Simulation summary

Task: estimate the WC result for B8 magnesium telluride (remark: doubtful: it includes the strain energy of another functional's geometry).
Answer: ΔE relative to the ZB phase -21.86 meV atom⁻¹